Computed values

Ni8PtGe2 (space group Immm) was studied in DFT-r2SCAN, where its energy above hull (E$_{hull}$) equals 80 meV/atom, its cohesion energy equals 4.73 eV/atom, its density of states at the Fermi level equals 0.85 per eV per atom, its band-structure Sommerfeld coefficient γ$_{band}$ equals 22.0 mJ/(mol K²), its D$_{calc}$ equals 10.34 g/cm³ and its DFT+SOC formation energy equals -0.129 eV/atom. Within DFT-r2SCAN, monoclinic MnPt$_{3}$Ga (space group C2/c, No. 15) is found to have an energy above hull (E$_{hull}$) of 69 meV/atom, a cohesion energy of 5.22 eV/atom, a density of states at the Fermi level of 0.35 per eV per atom, a band-structure Sommerfeld coefficient γ$_{band}$ of 4.15 mJ/(mol K²), a D$_{calc}$ of 15.86 g/cm³ and a DFT+SOC formation energy of -0.567 eV/atom. Within DFT-r2SCAN, rhombohedral LaYRu$_{4}$ (space group R3m, No. 160) is found to have an energy above hull (E$_{hull}$) of 77 meV/atom, a cohesion energy of 5.70 eV/atom, a density of states at the Fermi level of 1.02 per eV per atom, a band-structure Sommerfeld coefficient γ$_{band}$ of 14.40 mJ/(mol K²) and a D$_{calc}$ of 9.52 g/cm³. hexagonal Hf$_{4}$GePN$_{2}$ (space group P$\bar{6}$m2, No. 187) was studied in DFT-r2SCAN, where its energy above hull (E$_{hull}$) equals 124 meV/atom, its cohesion energy equals 6.65 eV/atom, its density of states at the Fermi level equals 0.24 per eV per atom, its band-structure Sommerfeld coefficient γ$_{band}$ equals 4.40 mJ/(mol K²), its D$_{calc}$ equals 11.77 g/cm³ and its DFT+SOC formation energy equals -1.365 eV/atom. In8Bi3 (space group C2/m) was studied in r2SCAN+rVV10, where its energy above hull (E$_{hull}$) equals 60 meV/atom, its cohesion energy equals 2.58 eV/atom, its density of states at the Fermi level equals 0.47 per eV per atom, its band-structure Sommerfeld coefficient γ$_{band}$ equals 12.2 mJ/(mol K²), its D$_{calc}$ equals 8.38 g/cm³ and its DFT+SOC formation energy equals 0.040 eV/atom. tetragonal Mg$_{3}$PtAg$_{2}$ (space group P4/mmm, No. 123) was studied in DFT-r2SCAN, where its energy above hull (E$_{hull}$) equals 18 meV/atom, its cohesion energy equals 3.20 eV/atom, its density of states at the Fermi level equals 0.30 per eV per atom, its band-structure Sommerfeld coefficient γ$_{band}$ equals 4.26 mJ/(mol K²), its D$_{calc}$ equals 7.80 g/cm³ and its DFT+SOC formation energy equals -0.427 eV/atom. Within DFT-r2SCAN, VCuSb (space group P4/nmm) is found to have an energy above hull (E$_{hull}$) of 44 meV/atom, a cohesion energy of 3.84 eV/atom, a density of states at the Fermi level of 0.59 per eV per atom, a band-structure Sommerfeld coefficient γ$_{band}$ of 4.17 mJ/(mol K²), a D$_{calc}$ of 7.84 g/cm³ and a DFT+SOC formation energy of -0.137 eV/atom. tetragonal Y$_{5}$Mg$_{4}$Ru$_{4}$ (space group I4/mmm, No. 139) (element: Ru) was studied in a learned potential, harmonic, on a structure that the potential relaxed and DFT didn't, where its upper-to-lower edge frequency ratio of the lowest phonon band gap (machine-learning potential, 1 if no gap) equals 1, its E$_{ZP}$ (ML potential) equals 27.7 meV/atom, its MLIP vibrational entropy S$_{vib}$ at 298 K equals 459 J/(mol K) and its Ru phonon band center (MLIP) equals 129 cm^-1. Within DFT-r2SCAN, rutile-type ZrO$_{2}$ is found to have a mean linear expansion coefficient α at 300 K of 3.026 ppm/K, an average Grüneisen parameter at 300 K of 0.767, a molar heat capacity at constant pressure and 300 K of 57.93 J/(mol K) and a standard entropy at 298.15 K of 55.92 J/(mol K). When ZrO2 (monoclinic, P21/c) is measured, the linear thermal expansion coefficient is 8 10⁻⁶/K (approximate). When ZrO2 (phase not stated) is measured, the heat capacity is 56.191 J/(mol K) (single crystal, 298.15 K, calorimetry) and the standard entropy is 50.36 J/(mol K) (298 K). Within DFT-r2SCAN, tetragonal VPt$_{4}$ (space group I4/m, No. 87) is found to have an energy above hull (E$_{hull}$) of 51 meV/atom, a cohesion energy of 5.87 eV/atom, a density of states at the Fermi level of 1.11 per eV per atom, a band-structure Sommerfeld coefficient γ$_{band}$ of 13.05 mJ/(mol K²), a D$_{calc}$ of 18.61 g/cm³ and a cohesive energy with SOC of 5.44 eV/atom. rhombohedral SrLa$_{2}$Rh (space group R3m, No. 160) was studied in DFT-r2SCAN, where its energy above hull (E$_{hull}$) equals 13 meV/atom, its cohesion energy equals 4.22 eV/atom, its density of states at the Fermi level equals 0.56 per eV per atom, its band-structure Sommerfeld coefficient γ$_{band}$ equals 5.28 mJ/(mol K²) and its D$_{calc}$ equals 4.96 g/cm³. monoclinic KFeNbTe$_{3}$ (space group P2$_{1}$/m, No. 11) was studied in r2SCAN+rVV10, where its energy above hull (E$_{hull}$) equals 15 meV/atom, its cohesion energy equals 3.97 eV/atom, its density of states at the Fermi level equals 0.07 per eV per atom, its band-structure Sommerfeld coefficient γ$_{band}$ equals 1.02 mJ/(mol K²), its D$_{calc}$ equals 5.72 g/cm³ and its DFT+SOC formation energy equals -0.613 eV/atom. Within DFT-r2SCAN, trigonal Fe$_{31}$Si$_{12}$ (space group P321, No. 150) is found to have an energy above hull (E$_{hull}$) of 62 meV/atom, a cohesion energy of 4.83 eV/atom, a density of states at the Fermi level of 0.65 per eV per atom, a band-structure Sommerfeld coefficient γ$_{band}$ of 65.8 mJ/(mol K²) and a D$_{calc}$ of 6.86 g/cm³. Within r2SCAN+rVV10, NaCl-type GdTe is found to have a phonon entropy at 50 K of 17.8 J/(mol K), a phonon entropy at 100 K of 41.8 J/(mol K), a phonon entropy at 200 K of 73.0 J/(mol K), a phonon entropy at 298 K of 92.2 J/(mol K), a phonon entropy at 600 K of 126.6 J/(mol K) and a phonon entropy at 1000 K of 152.0 J/(mol K). Within DFT-r2SCAN, amorphous tungsten-silicon (79 at.% W and 21 at.% Si) (remark: a learned potential made the glass; some cells are partly ordered) is found to have a lattice vibrational entropy at 300 K of 4.07 k_B per atom and a zero-point energy of 33.6 meV/atom. Within DFT-r2SCAN, tetragonal Co$_{3}$Al (space group P4/mmm, No. 123) is found to have an energy above hull (E$_{hull}$) of 16 meV/atom, a cohesion energy of 4.70 eV/atom, a density of states at the Fermi level of 0.46 per eV per atom, a band-structure Sommerfeld coefficient γ$_{band}$ of 4.32 mJ/(mol K²) and a D$_{calc}$ of 7.45 g/cm³. Ta3NbAs4 (space group C2) was studied in DFT-PBEsol, where its mean linear expansion coefficient α at 300 K equals 5.982 ppm/K, its average Grüneisen parameter at 300 K equals 1.489, its molar heat capacity at constant pressure and 300 K equals 186.00 J/(mol K) and its standard entropy at 298.15 K equals 236.00 J/(mol K). Within PBEsol+DMFT, Hf3NbN3 (space group R3m) is found to have an electronic specific heat coefficient of 3.745 mJ/(mol K²). triclinic Fe$_{2}$Sn$_{13}$ (space group P$\bar{1}$, No. 2) was studied in DFT-r2SCAN, where its energy above hull (E$_{hull}$) equals 204 meV/atom, its cohesion energy equals 3.24 eV/atom, its density of states at the Fermi level equals 0.44 per eV per atom, its band-structure Sommerfeld coefficient γ$_{band}$ equals 15.5 mJ/(mol K²), its D$_{calc}$ equals 6.86 g/cm³ and its DFT+SOC formation energy equals 0.206 eV/atom. La2YSn2 (space group P4/mbm) was studied in DFT-r2SCAN, where its energy above hull (E$_{hull}$) equals 25 meV/atom, its cohesion energy equals 4.56 eV/atom, its density of states at the Fermi level equals 0.59 per eV per atom, its band-structure Sommerfeld coefficient γ$_{band}$ equals 6.90 mJ/(mol K²), its D$_{calc}$ equals 6.25 g/cm³ and its DFT+SOC formation energy equals -0.868 eV/atom. monoclinic MgNiAl$_{3}$ (space group P2$_{1}$/m, No. 11) was studied in DFT-r2SCAN, where its energy above hull (E$_{hull}$) equals 38 meV/atom, its cohesion energy equals 3.72 eV/atom, its density of states at the Fermi level equals 0.34 per eV per atom, its band-structure Sommerfeld coefficient γ$_{band}$ equals 4.00 mJ/(mol K²) and its D$_{calc}$ equals 3.36 g/cm³. Within r2SCAN+rVV10, Cu2K2RbCl6 (space group C2/m, #12) is found to have an energy above hull (E$_{hull}$) of 57 meV/atom, a cohesion energy of 3.26 eV/atom, a density of states at the Fermi level of 0.48 per eV per atom, a band-structure Sommerfeld coefficient γ$_{band}$ of 12.5 mJ/(mol K²) and a D$_{calc}$ of 2.63 g/cm³. Within DFT-r2SCAN, orthorhombic BaCa$_{2}$RhO$_{5}$ (space group Immm, No. 71) is found to have a phonon entropy at 50 K of 12.6 J/(mol K), a phonon entropy at 100 K of 50.4 J/(mol K), a phonon entropy at 200 K of 134.1 J/(mol K), a phonon entropy at 298 K of 202.5 J/(mol K), a phonon entropy at 600 K of 342.9 J/(mol K) and a phonon entropy at 1000 K of 453.6 J/(mol K). Within DFT-r2SCAN, amorphous iron-cobalt-boron (76 at.% Fe, 12 at.% Co and 12 at.% B) (remark: a learned potential made the glass) is found to have a lattice vibrational entropy at 300 K of 3.24 k_B per atom and a zero-point energy of 43.6 meV/atom.